DFT results

compound; space group; functional; remark; result
AlGa9Mg2; #123; r2SCAN; -; "unit-cell volume 211.4 Å³; number of formula units Z 1"
vanadium monosulfide; #63; PBEsol; -; unit-cell volume (8 atoms) 103.1 Å³
Ba2LuWO6; I4/mmm; PBEsol; -; unit-cell volume (Z = 2) 284.9 Å³
w-boron nitride; #186; LAK; -; "unit-cell volume 23.90 Å³; number of atoms in the cell 4; volume per atom 5.975 Å³"
Ni2PdSn; Fm-3m; LDA; -; "unit-cell volume (16 atoms) 211.5 Å³; volume per atom 13.22 Å³"
ClO3Rb; #160; r2SCAN; -; "unit-cell volume (hexagonal axes, 15 atoms) 256.7 Å³; volume per atom 17.11 Å³"
ordered In0.8Al0.2P0.2As0.8; #44; PBEsol; -; "unit-cell volume 528.5 Å³; number of atoms in the cell 20"
CoNi3Fe2; P2/m; HISS; doubtful: it relaxed to a cell whose proportions differ from the given one's by over 8%; "unit-cell volume 71.17 Å³; number of atoms in the cell 6; volume per atom 11.86 Å³"
ordered TaV2As0.5P2.5; #8; r2SCAN; -; "unit-cell volume 345.2 Å³; number of atoms in the cell 24; volume per atom 14.38 Å³"
C15 Rh2Y; -; PBEsol; -; unit-cell volume (Z = 8) 412.3 Å³
antifluorite Li2S; Fm-3m; PET-OMat (a learned potential that was trained on PBE), at its own relaxed structure and not DFT's; -; "unit-cell volume (Z = 4) 184.9 Å³; volume per atom 15.41 Å³"
BaCa2NP; #123; PBEsol; -; unit-cell volume (5 atoms) 119.9 Å³
lithium azide; #166; LDA; -; unit-cell volume (hexagonal axes, 12 atoms) 121.1 Å³
BaBiAsO6; P312; MACE-MPA-0 (machine-learned potential); -; unit-cell volume (9 atoms) 146.0 Å³
AgBa2NZn; #123; WC; -; "unit-cell volume 125.0 Å³; number of atoms in the cell 5; volume per atom 24.99 Å³"
B-vanadium pentoxide; #15; r2SCAN; -; "unit-cell volume 285.6 Å³; number of formula units Z 4; volume per atom 10.20 Å³"